Simulation summary

compound	space group	method	result
WZnN₂	P6₃/mmc, hexagonal	PBEsol	unit cell volume 78.01 Å³; number of atoms in the cell 8
ZnNa₂Br₄	Pnma, orthorhombic	HSE06	volume of the conventional unit cell (Z = 4) 863.0 Å³; volume per atom 30.82 Å³
VScO₃	Ibca, orthorhombic	r2SCAN+U	conventional cell volume (Z = 16) 890.4 Å³; volume per atom 11.13 Å³
Ga₃InSe₄	P3m1, trigonal	PBE+D3(BJ)	cell volume V (8 atoms) 204.4 Å³
Mn₅Ge₃	I4/mcm, tetragonal	SevenNet-l3i5 (machine-learned potential)	cell volume 423.0 Å³; number of atoms in the cell 32
NbCo₂SrN₃	P2₁/c, monoclinic	r²SCAN	unit-cell volume 387.0 Å³; number of formula units Z 4
Cu₂HOCl	P4mm, tetragonal	optB88-vdW	cell volume (5 atoms) 65.85 Å³
CdSiO3	P21/c	BEEF-vdW	volume of the unit cell 800.4 Å³; number of atoms in the cell 60
rhombohedral Sb	-	SevenNet-l3i5 (machine-learned potential)	volume of the unit cell (hexagonal axes) 192.5 Å³; number of atoms in the cell 6
Ni₄Sr₂SiGe	P2₁/m, monoclinic	PBEsol	unit cell volume 293.6 Å³; number of formula units Z 2
AlInNSb	R3m, rhombohedral	LDA	conventional cell volume (hexagonal axes, 12 atoms) 250.2 Å³
Cd₂Cu₂O₅	Fdd2, orthorhombic	r²SCAN	unit-cell volume 824.4 Å³; number of atoms in the cell 72; volume per atom 11.45 Å³